- ordered InP₀.₇₅Sb₀.₂₅ (space group Pmm2, no. 25): r²SCAN+SOC (remark: doubtful: the gap is so narrow that the bands may be inverted) mean electron effective mass 0.04 electron masses
- YSr₂TlBr₈ (space group P2/m, no. 10): r²SCAN+rVV10 mean electron effective mass 7.00 electron masses
- Au₂SrBa₄S₈ (space group I4/mmm, no. 139): TASK mean electron effective mass 0.40 electron masses
- SnZr₄S₇Se₃ (space group P3m1, no. 156): rev-vdW-DF2 mean electron effective mass 0.49 electron masses
- AmLi₇O₆ (space group R3, no. 146): r2SCAN mean electron effective mass 2.40 electron masses
- Sn₁₂CaNa₁₀ (space group I-43m, no. 217): r2SCAN mean electron effective mass 0.50 electron masses
- ZnTe (space group R-3m, no. 166): r²SCAN+rVV10 mean electron effective mass 0.17 electron masses [expt.: ZnTe (F-43m): electron mass 0.124 m_e]
- ZnAc2O4 (space group I4/mmm): N12 mean electron effective mass 0.51 electron masses
- AuCs₃H₄ (space group Imm2, no. 44): r²SCAN+rVV10 mean electron effective mass 0.67 electron masses
- C₁₇H₁₇NO₅ (space group P-1, no. 2): r²SCAN+rVV10 mean electron effective mass 5.90 electron masses
- Pu₃Cs₄O₁₀ (space group Amm2, no. 38): r2SCAN mean electron effective mass 7.80 electron masses
- PbAt₂ (space group P6₃mc, no. 186): r²SCAN+rVV10 mean electron effective mass 0.24 electron masses
- cubic double perovskite WMnSr₂O₆ (space group Fm-3m, no. 225): r²SCAN+U mean electron effective mass 2.10 electron masses
- CsSrUBr6 (space group P-31c): r²SCAN+U mean electron effective mass 16.00 electron masses
- GdKSiTe₄ (space group P2₁, no. 4): r²SCAN+rVV10 mean electron effective mass 1.20 electron masses
- Cs2RbOsO4 (space group C2): r2SCAN mean electron effective mass 2.30 electron masses
- CrCl2 (space group P21/c): r²SCAN+U mean electron effective mass 2.90 electron masses
- TiHfCd₂O₆ (space group R3, no. 146), uniaxially strained by +3% along [0001], zero transverse strain: PBEsol mean electron effective mass 0.66 electron masses
- NbFe₂Br₈ (space group C2/m, no. 12): r²SCAN+U+rVV10 mean electron effective mass 4.10 electron masses
- AuRb₃Br₂ (space group Immm, no. 71): vdW-DF2 mean electron effective mass 0.67 electron masses
- MgMn₃O₁₃P₃ (space group P2₁/m, no. 11): r²SCAN+U mean electron effective mass 1.30 electron masses
- SnNiCu₂O₄ (space group P2/m, no. 10): r²SCAN+U mean electron effective mass 0.59 electron masses
- BaLiK₂Br₅ (space group Cmc2₁, no. 36): r²SCAN+rVV10 mean electron effective mass 0.72 electron masses
- VMnRbCl₆ (space group C2, no. 5): r²SCAN+U+rVV10 mean electron effective mass 10.00 electron masses